Computed values

compound  space group  case  method  remark  result
SrMn$_4$O$_8$  C2/m  -  r2SCAN+U  -  net magnetic moment μ 1.08 μB/atom
S  P$\bar{1}$  under 1 GPa pressure  rev-vdW-DF2  -  median of the optical transition energies 5.071 eV
BaFe3Ge2  P63/mmc  -  r²SCAN  -  imaginary dielectric function ε$_2$ (interband only) at 3 eV 9.0; imaginary dielectric function ε$_2$ (interband only) at 5 eV 6.7
Sc$_4$Sb$_3$S  Cmmm  -  r²SCAN  -  V/N 23.5 Å³ per atom
trigonal Ta$_2$C(10$\bar{1}$0) deposited on cubic SrTe(100)  -  -  r2SCAN+rVV10 with HSE06 band edges  this method failed a lab check: a barrier's change between two metals on one substrate  electron barrier height 0.35 eV; hole barrier height 1.84 eV
CoMnAsO$_6$  C2/c  -  r2SCAN+U  -  Mn quadrupolar coupling constant C$_Q$ (absolute value) 7.85 MHz; max. NQR freq. (Mn) 2.24 MHz; EFG V$_{zz}$ (As) -1.85 ×10²¹ V/m²; asymmetry parameter η of the As EFG tensor 0.92; As quadrupolar coupling constant C$_Q$ (absolute value) 13.9 MHz; max. NQR freq. (As) 7.90 MHz
BaSr$_2$BiF$_4$  P4/mmm  -  r²SCAN  -  spectral width of the transparent region above the lowest plasmon frequency 1.53 eV; width of the photon-energy interval showing hyperbolic behaviour 1.90 eV; C* (CIE L*C*h) 66; lightness in CIE L*a*b* colour space 62; redness (a*) 33; colour coordinate b* 57
Sr$_5$MgS$_6$  C2/m  uniaxial strain ∥ [010]: -2.4%  PET-OMat-S (machine-learned potential)  without LO-TO splitting  highest phonon wavenumber at q = 0 (without LO–TO splitting) 261 1/cm
TiTaN  P4/mmm  -  r²SCAN  -  mean Ti Bader volume 9.3 Å³; mean Ta Bader volume 18.0 Å³; mean N Bader volume 10.6 Å³
Zn2Sn2Sb3P  C2  holes  r2SCAN with spin–orbit coupling  The undoped crystal's own electrons and holes change the coefficient by 10 μV/K or more up to 10¹⁹ per cm³ at 600 K and up to 10¹⁹ at 900 K, and the second set's often at heavier doping and lower temperature too. Those values, of which some even have their sign reversed, hang on the gap, and on giving electrons and holes the same relaxation time. r2SCAN usually makes a gap too narrow. HSE06 gives these bands a gap of 0.55 eV  thermopower at 300 K for a doping level of 1e+18 cm⁻³ 311 μV K⁻¹; thermopower at 300 K for a doping level of 1e+19 cm⁻³ 156 μV K⁻¹; thermopower at 300 K for a doping level of 1e+20 cm⁻³ 75 μV K⁻¹
KFeS$_2$  C2/c  -  r²SCAN  -  ΔE to next VB (same spin) 0.21 eV
Ag2HPS4  P1  -  DFT-LDA  -  calculated largest energy gap near the Fermi level 1.579 eV; calculated E$_{LUMO}$ − E$_{HOMO}$ 1.579 eV
Pd$_3$Bi$_2$S$_2$  I2$_1$3  neutral missing Bi atom, 28 atoms per supercell  HSE  -  DOS near E$_F$ (about ±0.4 eV) 0.215 states/eV per atom
ZnNiGaO4  C2/c  -  r2SCAN+U  -  root-mean-square displacement of Zn along one axis at 298 K 0.071 Å; root-mean-square displacement of Ni along one axis at 298 K 0.057 Å; root-mean-square displacement of Ga along one axis at 298 K 0.063 Å; root-mean-square displacement of O along one axis at 298 K 0.068 Å
Mg$_3$As$_2$  Fdd2  -  r²SCAN  -  high-frequency dielectric constant ε$_∞$ (r2SCAN) 7.98
LiAgPb$_2$Br$_6$  R3  -  r2SCAN+rVV10  -  energy above hull (E$_{hull}$) 35 meV atom⁻¹; cohesive energy per atom 3.02 eV atom⁻¹; mass per unit volume 5.58 g/cm^3; energy of formation including the spin-orbit interaction -0.974 eV atom⁻¹
Ti$_5$Fe$_4$Ir  P4/mmm  -  r2SCAN with spin–orbit coupling  -  anisotropy constant K 0.55 MJ/m³; E$_{MAE}$ 0.12 meV per magnetic atom; magnetic polarization J (spin only) 0.16 T
Pb$_2$SiO$_4$  P$\bar{1}$  -  r²SCAN  -  mean net atomic charge of Pb from Bader analysis 1.35 e; mean net atomic charge of Si from Bader analysis 3.32 e; mean net atomic charge of O from Bader analysis -1.50 e
Hf$_2$TiO$_6$  P2$_1$/c  (011)-oriented surface  r²SCAN  -  E$_{surf}$ 1.43 J m⁻²
Na$_2$CeAs$_2$  P$\bar{3}$m1  -  HSE  -  calculated minimum direct energy gap 1.58 eV; calculated electronic band gap E$_g$ with SOC included 1.09 eV
Cr$_5$Ir  P4/mmm  -  r²SCAN  may be wrong, to judge by measurements  T$_{Curie}$ 2700 K; magnetic ordering temperature in the mean-field approximation 3980 K; Curie–Weiss temperature -5360 K; total magnon bandwidth W$_{mag}$ 956 meV
TiAu$_5$  P$\bar{6}$2m  -  PET-OMat-S (machine-learned potential)  without LO-TO splitting  highest phonon wavenumber at q = 0 (without LO–TO splitting) 175 1/cm
ICl$_5$  Pm  -  r2SCAN+rVV10  -  unscreened intraband plasma energy 2.03 eV; minimum unscreened plasma energy over polarizations 0.12 eV; energy of the lowest plasmon mode 5.29 eV; solar energy absorption of an opaque layer 75 %; visible transmittance T$_{vis}$ at a film thickness of 10 nm 82 %; hyperbolic bandwidth 0.54 eV
Lu$_2$NiGeO$_6$  R$\bar{3}$  -  r2SCAN+U  -  effective mass of holes in the a–b plane 2.2 m0; hole effective mass along [001] 2.3 m0